Mg₄AlGa₃As₄O₄ (#1) was studied in r²SCAN+D3(BJ) (remark: doubtful: it includes the strain energy of another functional's geometry), where its mixing energy relative to MgGaAsO and MgAlAsO in the Pca21 structure equals 0.602 meV atom⁻¹.